Crystal & Symmetry & Method & Result \\
\hline
TaCoNi$_{2}$ & Amm2, #38 & GGA-PBEsol & conventional cell volume 187.5 Å³; number of atoms in the cell 16 \\
Rb4K2AsBi & P3m1 & SCAN+rVV10 & conventional cell volume 355.9 Å³; number of formula units Z 1 \\
Cu3VS3 & P42/mnm & r²SCAN+rVV10 & conventional cell volume (28 atoms) 464.8 Å³ \\
Y2AlGaO6 & R-3 & GGA-PBE & conventional cell volume (hexagonal axes, 30 atoms) 326.2 Å³ \\